Calculated properties

PbZn2CdSe2Te2 (space group Cm); OFR2; conventional cell volume (16 atoms): 434.8 Å³